Calculated properties

crystal & symmetry & theory & spin contribution to the magnetization [T] \\
\hline
Co2Fe2Pt3 & Cmmm & r²SCAN + spin-orbit coupling & 1.43 \\